| Formula | Space group | Functional | Conventional cell volume (8 atoms) [Å³] |
|---|---|---|---|
| Ni$_5$PdPtCo | #123 | r2SCAN | 95.01 |